Simulation summary

Na2GeBr4 (Pbam) by r2SCAN+rVV10 => enthalpy of formation -1.25 eV per atom
LaAuOTe (Cmme, no. 67) by r²SCAN => enthalpy of formation -2.04 eV per atom
Ba2Pd4AuIn3 (P-4m2, no. 115) by r²SCAN => enthalpy of formation -0.64 eV per atom
HfTiTe4 (P2/c, no. 13) by rVV10 => enthalpy of formation -0.70 eV per atom
MgAu2Ga2 (Pmmn) by r2SCAN+rVV10 => enthalpy of formation -0.34 eV per atom
Pt7ZnBi2P2 (I4/mmm, no. 139) by r²SCAN => enthalpy of formation -0.46 eV per atom
normal spinel MgAl2O4 by GGA-PBE => enthalpy of formation -2.95 eV per atom; vs experiment: formation enthalpy -552.6 kcal/mol (spinel, 298.15 K, equilibrium)
Hf2SeSTe2 (C2/m, no. 12) by rev-vdW-DF2 => enthalpy of formation -1.16 eV per atom
Bi2STe2 (P2/m, no. 10) by rev-vdW-DF2 => enthalpy of formation -0.27 eV per atom
Li7O2 (P-3m1, no. 164) by r²SCAN => enthalpy of formation -1.22 eV per atom
CuGaSn (F-43m, no. 216) by LDA => enthalpy of formation -0.05 eV per atom
TiRh3 (P63/mmc) by LDA (remark: doubtful: it includes the strain energy of another functional's geometry) => enthalpy of formation -0.62 eV per atom
Mn3Ni (P4/nmm, no. 129) by r²SCAN => enthalpy of formation -0.15 eV per atom
Pb2HfTiO6 (Cm, no. 8) by GGA-PBEsol => enthalpy of formation -2.46 eV per atom
MgCd4O5 (I4/m, no. 87) by HSE06 => enthalpy of formation -1.35 eV per atom
MgV4O9 (P4/n) by r2SCAN+U => enthalpy of formation -2.52 eV per atom
Sr2ScAlO6 (Fm-3m) by GGA-PBEsol => enthalpy of formation -2.83 eV per atom
AgHg2InSe4 (Cm, no. 8) by r²SCAN => enthalpy of formation -0.38 eV per atom
Nb6CoRh (P-4m2), 2 + 2 superlattice by r²SCAN => enthalpy of formation -0.17 eV per atom
YScAu6 (C2/m, no. 12) by r²SCAN => enthalpy of formation -0.67 eV per atom
AsInS2 (R3m, no. 160) by PET-OMAD-S (machine-learned potential) (remark: doubtful: it relaxed to a cell whose proportions differ from the given one's by over 8%) => enthalpy of formation -0.18 eV per atom
Fe4Ni15Rh (P4/mmm) by r²SCAN => enthalpy of formation -0.10 eV per atom
Ta2Se (C2/m, no. 12) by r²SCAN => enthalpy of formation -0.48 eV per atom
Sc2TiRh3 (Cmmm) by r²SCAN => enthalpy of formation -0.96 eV per atom